DFT results

At the HSE06 level, amorphous Si57Al43 oxynitride with 33% N (remark: a learned potential made the glass) shows a computed band gap including tail states of 4.298 eV.
According to r²SCAN, tetragonal Rh5ZrMg4 in No. 123 has a ρλ product along the least favorable axis of 13.5 ×10⁻¹⁶ Ω m².
According to r2SCAN+rVV10 shifted to the HSE06 gap, Mo2SeS3 in P3m1 has a computed blueshift of the absorption onset from the bandgap of 0.81 eV, an absorption threshold for vertical transitions at α = 10 μm⁻¹ of 2.11 eV and an ideal solar cell efficiency for a 0.5 μm thick absorber with direct absorption only of 13.1 %.
At the PBEsol level, tetragonal Al3MgSr in No. 119 shows a frequency of the lowest Γ-point optical mode (negative values denote imaginary frequencies) of 115.7 cm^-1.
At the r2SCAN+U level, the monoclinic CoB2S4O16 (10-2) surface in No. 14 (outermost layer a half-occupied layer of O, subsurface a half-occupied layer of O and S) shows a mean of the two principal surface stresses (tension positive) of 0.4 N/m.
According to r²SCAN, trigonal K3YAs2O8 in No. 164 has an energy above hull (E_hull) of 10 meV atom⁻¹, an energy of cohesion of 4.73 eV per atom and a crystal density of 3.61 g/cc.
According to r²SCAN, SrMgAuSn2 in I-4m2 has an EFG Vzz (Sr) of 1.40 ×10²¹ V/m², a (Vxx − Vyy)/Vzz at the Sr site of 0.00, an absolute value of the nuclear quadrupole coupling constant of strontium of 10.3 MHz, a highest zero-field quadrupole resonance frequency of the Sr nuclei of 1.72 MHz, an EFG Vzz (Mg) of -0.95 ×10²¹ V/m² and a (Vxx − Vyy)/Vzz at the Mg site of 0.00.
At the r2SCAN with HSE06 band edges level, Ca vacancy in orthorhombic CaTiO3 in Pnma (in the growth that favours it most) (remark: By its imaginary polar vibration the perfect crystal would distort at 0 K, and these numbers are for the undistorted form) shows an E_form at the VBM (q = +4) of -0.53 eV, an E_form at the VBM (q = +3) of 0.06 eV, an E_form at the VBM (q = +2) of 1.08 eV, an E_form at the VBM (q = +1) of 2.45 eV, an E_form at the VBM (q = 0) of 3.94 eV and an E_form at the VBM (q = -2) of 5.44 eV.
According to r²SCAN, La3BeScS7 in P63 (at 600 K) has a phonon thermal conductivity in the a direction inside one 100 nm grain of 0.82 W m-1 K-1, an intragranular κ_lat along the b axis (grain size 100 nm) of 0.82 W m-1 K-1 and a lattice thermal conductivity along the c axis within a single 100 nm grain of 1.5 W m-1 K-1.
At the PET-MAD-S 1.6 (machine-learned potential) level, cubic Ga4CdMgO8 in No. 216 shows a longitudinal wave speed cL in a polycrystal of 6.676 km s⁻¹, a speed of sound (shear waves, polycrystal) of 3.292 km s⁻¹ and a Debye temperature derived from elastic moduli of 496.0 K.
At the r²SCAN level, monoclinic Zr2KF8 in No. 12 shows a density of states at the Fermi level of 0.26 per eV per atom.
According to PBEsol, rhombohedral Ta5Ti2 in No. 166 has a density of states within about 0.2 eV of the Fermi energy of 1.651 states/eV per atom.
According to r2SCAN+rVV10, the (201) surface of BiPa2S6 in C2/m has a surface energy of 0.3 J/m².
At the r2SCAN+U level, monoclinic GeVMoO6 in No. 7 shows a shear modulus of 122 GPa, a Young's modulus of 314 GPa, a Poisson's ratio (μ) of 0.28, a crystal density of 5.69 g/cc, a bulk modulus (K) of 242 GPa and a universal anisotropy index A^U of 0.99.
According to r²SCAN, wurtzite BeO in P63mc has a first-order pressure coefficient of the electronic gap of 49.2 meV/GPa, a computed band-gap deformation potential dE_g/d ln V of -11.1 eV, a computed rate of change of the minimum vertical gap with the natural logarithm of volume of -11.1 eV and a bulk modulus (K) of 226 GPa. Measurements on it find a bulk modulus of 210 GPa (bromellite).
At the r2SCAN+rVV10 level, monoclinic RbHI in No. 12 shows an EFG Vzz (Rb) of 1.73 ×10²¹ V/m², a (Vxx − Vyy)/Vzz at the Rb site of 0.03, an absolute value of the nuclear quadrupole coupling constant of rubidium of 5.60 MHz, a highest zero-field quadrupole resonance frequency of the Rb nuclei of 2.80 MHz, an EFG Vzz (H) of 3.03 ×10²¹ V/m² and a (Vxx − Vyy)/Vzz at the H site of 0.04.
At the r²SCAN level, trigonal NbTaCAs in No. 164 shows a formation enthalpy of -0.7 eV per atom.
At the HSE06 level, the high-temperature monoclinic BiPO4 (010) surface (outermost layer O, subsurface BiPO2, from the bulk band edges) shows a surface IP of 8.4 eV.
At the r²SCAN level, orthorhombic CoVAs in No. 62 (at 600 K) shows a cubic anharmonic force as a percentage of the harmonic force at classical thermal displacements of 22, a percent 4-phonon contribution to τ⁻¹ of heat-carrying phonons of 8 and an off-diagonal contribution to lattice thermal conductivity in percent of 3.
At the DD-RSH-CAM level, V_Zn in tetragonal ZnCdMg2Se4 in No. 121 (remark: further charges may be stable) shows an ε(3+/2+) − Ev of 0.21 eV, an Ec − ε(3+/2+) of 3.24 eV, an ε(2+/0) − Ev of 1.07 eV, an Ec − ε(2+/0) of 2.38 eV, an ε(0/−) − Ev of 1.58 eV and an Ec − ε(0/−) of 1.87 eV.
According to r²SCAN, LaScPt2Sn2 in P-3m1 has a lanthanum 5d occupation number per atom of 2.0, a lanthanum 5d band centre (filled states only, Fermi level at zero) of -2.35 eV, a lanthanum 4f occupation number per atom of 0.2, a lanthanum 4f band centre (filled states only, Fermi level at zero) of -1.65 eV, a scandium 3d occupation number per atom of 1.8 and a scandium 3d band centre (filled states only, Fermi level at zero) of -2.44 eV.
At the r²SCAN level, tetragonal CoEr2B6 in No. 127 shows a volume per atom of 10 Å³ per atom.
At the r2SCAN+U+rVV10 level, orthorhombic NiBF5 in No. 62 shows a volume per atom of 11 Å³ per atom.
At the r2SCAN with HSE06 band edges level, interstitial Sn in SnB4O7 in Pmn21 (remark: further charges may be stable) shows a 0–0 transition energy for electron capture starting from charge state +4 of 2.78 eV, a lattice relaxation energy for electron capture by the +4 charge state of 1.17 eV, an average phonon energy ⟨ħω⟩ for electron trapping at a defect of charge +4 of 94 meV, a S (Huang–Rhys, lower bound) for e⁻ capture at q = +4 of 12.4 and a vertical emission energy for radiative electron capture by the +4 state of 1.62 eV.
According to PBEsol, orthorhombic Bi2Zr3Sb in No. 63 has a K0 of 99 GPa.
At the r2SCAN with HSE06 band edges level, Mg on Al's site in GaAlP2 in P-4m2 shows an ε(0/−) − Ev of 0.06 eV and an Ec − ε(0/−) of 2.23 eV.
At the r²SCAN level, trigonal SnZnBaF6 in No. 143 shows a wavenumber of the most intense Raman band of 61 cm^-1, a % of total integrated Raman intensity in the dominant peak of 33, a differential Raman cross section per unit volume of the strongest line of 35 ×10⁻⁹ per cm per sr, a combined scattering efficiency of all Raman-active modes of 110 ×10⁻⁹ per cm per sr and an average electronic dielectric constant of 2.81.
According to r²SCAN, orthorhombic Ni3Cs2S4 in No. 69 has a formation enthalpy of -0.9 eV per atom.
According to HSE06 + spin-orbit coupling, electron carriers in hexagonal TiS2 in No. 186 has a thermoelectric power (TEP) at room temperature with doping of 1e+18 per cubic centimetre of -690 μV K⁻¹, a thermoelectric power (TEP) at room temperature with doping of 1e+19 per cubic centimetre of -492 μV K⁻¹, a thermoelectric power (TEP) at room temperature with doping of 1e+20 per cubic centimetre of -294 μV K⁻¹ and a thermoelectric power (TEP) at room temperature with doping of 1e+21 per cubic centimetre of -105 μV K⁻¹.
At the OFR2 level, orthorhombic CoLuC2 in No. 38 shows a formation enthalpy of -0.4 eV per atom.
According to r²SCAN, TaIr2Zn in Pmmm has a single-crystal elastic constant C44 of 127 GPa, a single-crystal elastic constant C55 of 86.2 GPa and a single-crystal elastic constant C66 of 146 GPa.
At the r²SCAN level, orthorhombic NiSrSi in No. 62 shows a Fermi-level DOS projected onto Sr 4d orbitals (per eV per Sr atom) of 0.34, a Fermi-level DOS projected onto Ni 3d orbitals (per eV per Ni atom) of 0.56 and a Fermi-level DOS projected onto Si 3p orbitals (per eV per Si atom) of 0.52.